{"formula": "aluminum monotelluride", "sg": "Fm-3m, no. 225", "xc": "vdW-DF-cx", "magnetic moment [μB per formula unit]": 0.00}
{"formula": "CaGd2Au7Si4", "sg": "Pnnm, no. 58", "xc": "PBE+U", "magnetic moment per formula unit [μB]": 0.00}